Simulation summary

Compound & Symmetry & Functional & Nearest neighbours (Ti–P) [Å] & Nearest neighbours (Ti–Ga) [Å] \\
\hline
Ti5Ga2P2 (titanium gallium phosphide) & Cmce & r2SCAN & 2.44 & 2.60 \\